Simulation summary

crystal  symmetry  functional  result
AgNiIn2Bi2  #22  PBEsol  unit-cell volume 527.3 Å³; number of formula units Z 4
CaMnF4  I4/mcm  CHGNet 0.3.0 (machine-learned potential)  cell volume V (24 atoms) 325.6 Å³
Nb2Co  #140  r²SCAN+rVV10  cell volume 183.3 Å³; number of formula units Z 4
TaNbS4  #160  HSE06+D3(BJ)  conventional cell volume (hexagonal axes) 320.8 Å³; number of atoms in the cell 18
BiInS2  P21/m  r²SCAN+rVV10  volume of the unit cell 220.9 Å³; number of formula units Z 2
CrCoTe2  P-3m1  SevenNet-l3i5 (machine-learned potential)  cell volume V (4 atoms) 79.28 Å³
Sb4As2Te3  #164  r²SCAN+rVV10  volume of the conventional unit cell (Z = 1) 264.6 Å³
rhombohedral TiF3  -  r²SCAN+rVV10  unit cell volume (hexagonal axes) 311.5 Å³; number of formula units Z 6
BaTe  Pm-3m  r²SCAN+rVV10  volume of the conventional unit cell (Z = 1) 74.66 Å³; volume per atom 37.33 Å³
PdIn3  #63  r2SCAN  cell volume (Z = 4) 347.2 Å³
NaCl-type LuS  -  r2SCAN  unit cell volume (8 atoms) 154.1 Å³
In3Al2AsSb4  #160  PET-MAD-S 1.6+D3(BJ) (machine-learned potential)  cell volume V (hexagonal axes) 925.2 Å³; number of atoms in the cell 30